Simulation summary

Formula  Space group  System  Functional  Remark  ΔHf (EF = E_VBM + Eg/2) [eV]
orthorhombic B3 F1 Mg5 O9  Pnma, #62  fluorine self-interstitial, growth conditions most conducive to defect formation  r2SCAN with HSE06 band edges  -  1.87
orthorhombic Ag1 I3 O8  Pnc2, #30  lithium-for-silver substitution, Wyckoff position 2a at (0, 0, 0), chemical potentials set by the host's decomposition phases  r2SCAN with HSE06 band edges  -  0.18
triclinic In2 O5 P1  P-1, #2  oxygen monovacancy, Wyckoff 2i, x = 0.26, y = 0.99, z = 0.04, growth conditions giving the defect its lowest formation energy  r2SCAN with HSE06 band edges  further charges may be stable  0.67
sinnerite (Cu6As4S9)  -  erbium-for-copper substitution, Wyckoff site 1a, (x, y, z) = (0.85, 0.94, 0.61), atomic chemical potentials minimizing the defect formation energy  r2SCAN with HSE06 band edges  further charges may be stable  2.28
orthorhombic Hg1 Mg3 O4  Cmmm, #65  aluminum-for-magnesium substitution, Wyckoff position 2a at (0, 0, 0), chemical potentials set by the host's decomposition phases  r2SCAN with HSE06 band edges  -  0.03
CdO  Fm-3m  F on O's site, in the growth that favours it most  r2SCAN with HSE06 band edges  Its formation energy is below zero at every Fermi level, so either the crystal takes up this defect in bulk, or a competing phase that would limit it isn't listed  -1.44
orthorhombic Ba4 Mg1 N6 Si2  Fddd, #70  hydrogen interstitial, growth conditions most conducive to defect formation  r2SCAN with HSE06 band edges  -  0.66
tetragonal Al2 As1 Sb1  P-4m2, #115  arsenic self-interstitial, growth conditions most conducive to defect formation  r2SCAN+rVV10 with HSE06 band edges  -  3.18
hexagonal Mg1 Na6 S4  P6_3mc, #186  sulfur self-interstitial, growth conditions most conducive to defect formation  r2SCAN with HSE06 band edges  -  0.73
trigonal Se1 Te1 Zn2  P3m1, #156  neodymium-for-zinc substitution, Wyckoff site 1a, (x, y, z) = (0, 0, 0), atomic chemical potentials minimizing the defect formation energy  r2SCAN+rVV10 with HSE06 band edges  -  0.96
cubic Al3 Ga1 P4  P-43m, #215  aluminum monovacancy, growth conditions most conducive to defect formation  r2SCAN with HSE06 band edges  further charges may be stable  3.72
tetragonal H4 K2 Mg1  I4/mmm, #139  sodium-for-potassium substitution, atomic chemical potentials pinned by the products of host decomposition  r2SCAN with HSE06 band edges  -  0.35
orthorhombic Ga1 Mg2 N4 Sb1  Pmn2_1, #31  silicon-for-gallium substitution, atomic chemical potentials pinned by the products of host decomposition  r2SCAN with HSE06 band edges  -  0.36
tetragonal Be1 Ge2 N4 Zn1  I-4, #82  hydrogen interstitial, growth conditions most conducive to defect formation  r2SCAN with HSE06 band edges  -  1.49
monoclinic Al7 N8 Y1  Cm, #8  zirconium-for-yttrium substitution, growth conditions most conducive to defect formation  r2SCAN with HSE06 band edges  further charges may be stable  -0.92
hexagonal Ba3 O9 Te2  P6_3/mmc, #194  potassium-for-barium substitution, 4f (1/3, 2/3, z) with z = 0.56, growth limit where the defect's ΔHf is lowest  r2SCAN with HSE06 band edges  further charges may be stable  0.40